Task: estimate the r²SCAN with spin–orbit coupling result for holes in trigonal PbBi4Te7 (space group P-3m1, no. 164) (remark: The undoped crystal's own electrons and holes change the coefficient by 10 μV/K or more up to 10¹⁹ per cm³ at 300 K, up to 10²⁰ at 600 K and up to 10²⁰ at 900 K, and the second set's often at heavier doping and lower temperature too. Those values hang on the gap, and on giving electrons and holes the same relaxation time. r2SCAN usually makes a gap too narrow. HSE06 gives these bands a gap of 0.07 eV).
Answer: absolute Seebeck coefficient S(T = 900 K) at doping level N = 1e+20 cm⁻³ 129 uV/K

Q: What does r²SCAN give for rhombohedral Y4Ru2Pt (space group R-3m, no. 166)?
A: The real dielectric function ε_1(633 nm) is -6.9 and the ε_2 at 633 nm is 18.

Task: estimate the GGA-PBEsol result for tetragonal Y3Ru2Au (space group P4/mmm, no. 123) (uniaxial strain ∥ [100]: -1.5%).
Answer: DOS within ~0.2 eV of E_F 0.458 states/eV per atom, energy relative to the unstrained structure 1.891 meV/atom and uniaxial stress (tension positive) -2.199 GPa

Q: What does GGA-PBEsol give for tetragonal ordered Ti2.5Hf0.5Sb (space group P-4m2, no. 115) (remark: doubtful)?
A: The room-temperature resistivity is 133.7 μΩ·cm.